First-principles data

Formula & Space group & Functional & Remark & Enthalpy of mixing ΔH_mix from the P3m1 end members PtSSe and ZrSSe [meV/atom] \\
\hline
ZrPtS2Se2 & Pm & HSE06+D3(BJ) & doubtful: the cell and its end members may not have kept one structure & 75.53 \\